Simulation summary

Task: estimate the DFT-PBE result for rhombohedral AsI3K6 (space group R-3).
Answer: total magnetic moment 0.00 μB/formula unit

Q: What does DFT-r2SCAN give for tetragonal BBaCuLaO5 (space group P4bm)?
A: The magnetic moment per formula unit is 0.00 μB.

Task: estimate the MS1 result for trigonal Ce2Cl2Ge (space group P-3m1).
Answer: net magnetic moment 2.00 μB per formula unit

Task: estimate the DFT-r2SCAN result for cubic barium magnesium rhenium oxide (space group Fm-3m).
Answer: magnetic moment 1.0 μB per formula unit

Q: What does DFT-PBE give for Mn4Si3S (space group R3)?
A: The total magnetic moment per formula unit is 2.0 μB.

Task: estimate the r²SCAN+rVV10 result for GdSBr (space group Pmmn).
Answer: total spin moment per formula unit 0.00 μB

Q: What does DFT-r2SCAN give for monoclinic tungstia (space group Cc)?
A: The net moment per formula unit is 0.00 μB.

Q: What does r²SCAN+U give for orthorhombic AgF3Mn (space group Imma)?
A: The net moment is 0.00 μB/formula unit.